NaScS2 (space group R-3m) (carriers: holes) was studied in PBEsol, with HSE06's band energies, where its hole mobility μh along the most favorable axis, calculated with full matrix elements equals 48 cm2/V·s, its in-plane hole mobility (ab plane of a tetragonal, trigonal or hexagonal crystal) equals 48 cm2/V·s, its hole mobility parallel to the c axis of a uniaxial crystal equals 8 cm2/V·s, its weighted hole mobility μ(m*_DOS/me)^(3/2) equals 34 cm2/V·s, its τm (holes) equals 16 fs and its absolute value of the Seebeck coefficient S at p = 10¹⁸ cm⁻³ (p-type, same model) equals 460 μV/K.